Simulation summary

1. Ba2O6RuSn [Fm-3m]: MACE-MPA-0 (machine-learned potential) unit cell volume (40 atoms) 568.7 Å³
2. CoGaMn2 [F-43m]: OFR2 (remark: doubtful: the run may have ended in a false, metastable or unconverged electronic or spin state) cell volume V 198.2 Å³, number of atoms in the cell 16, volume per atom 12.39 Å³
3. AlAs2BaCu [I-4m2]: GGA-PBEsol volume of the conventional unit cell 213.3 Å³, number of atoms in the cell 10
4. AgAsO3 [C2/m]: r²SCAN unit cell volume 243.2 Å³, number of formula units Z 4